Calculated properties

[r²SCAN] NaLaCo2O6 in I222: total magnetization = 5.29 μB per formula unit
[PBEsol+SOC] L10 PtNi in No. 123: total magnetization = 0.82 μB per formula unit
[r²SCAN] trigonal Ti2Co4Al3 in No. 164: total magnetization = 4.13 μB per formula unit
[r²SCAN] KGa3Sn in I4mm: total magnetization = 0.00 μB per formula unit